First-principles data

| formula | symmetry | method | remark | result |
|---|---|---|---|---|
| trigonal titanium platinum sulfide Ti$_{2}$PtS$_{6}$ | P$\bar{3}$m1 | vdW-DF3-opt1 | - | unit-cell volume 167.3 Å³; number of atoms in the cell 9 |
| trigonal Ra$_{3}$Ga$_{3}$NbSi$_{2}$O$_{14}$ | P321 | DFT-r2SCAN | - | unit-cell volume 341.6 Å³; number of atoms in the cell 23 |
| orthorhombic chromium thiobromide (CrSBr) | Pmmn | DFT (LDA) | - | unit-cell volume 124.5 Å³; number of atoms in the cell 6 |
| rhombohedral AgCu$_{8}$In$_{3}$ intermetallic | R3m | PET-OMat-S (machine-learned potential) | - | unit-cell volume (hexagonal axes) 534.1 Å³; number of formula units Z 3; volume per atom 14.83 Å³ |
| orthorhombic Ru$_{3}$RhAl$_{8}$ intermetallic | Immm | DFT-PBEsol | doubtful: it relaxed to a cell whose proportions differ from the given one's by over 8% | unit-cell volume (Z = 2) 329.8 Å³; volume per atom 13.74 Å³ |
| tetragonal LaAgZnGa$_{2}$ intermetallic | I$\bar{4}$m2 | DFT-r2SCAN | - | unit-cell volume 203.1 Å³; number of atoms in the cell 10 |
| tetragonal bismuth(V) fluoride (BiF$_{5}$) | I4/m | CHGNet 0.3.0+D3(BJ) (machine-learned potential) | - | unit-cell volume 189.5 Å³; number of atoms in the cell 12 |
| cubic Laves phase ZrCo$_{2}$ | - | SevenNet-0 (machine-learned potential) | - | unit-cell volume (24 atoms) 332.3 Å³ |
| rhombohedral Zn$_{5}$Se$_{4}$S | R3m | DFT-r2SCAN | - | unit-cell volume (hexagonal axes, 30 atoms) 662.4 Å³; volume per atom 22.08 Å³ |
| CuFeRh2O5 | P-6m2 | r²SCAN+U | - | unit-cell volume (Z = 1) 101.5 Å³ |
| face-centered cubic elemental cadmium | - | PET-OMat-S (machine-learned potential) | - | unit-cell volume 90.74 Å³; number of atoms in the cell 4 |
| rhombohedral gallium aluminum antimonide GaAlSb$_{2}$ | R3m | DFT-PBEsol | - | unit-cell volume (hexagonal axes) 347.6 Å³; number of atoms in the cell 12 |